First-principles data

Calculations on triclinic NaP15 (space group P-1, #2) with r²SCAN+SOC yield a Seebeck coefficient at zero doping and T = 900 K of -428 μV K⁻¹. With HSE06+SOC, we obtain for rhombohedral HfZr3S8 (space group R-3m, #166) an intrinsic S_aa(900 K) of -446 μV K⁻¹ and a Seebeck tensor component S_cc at 900 K without doping of 275 μV K⁻¹.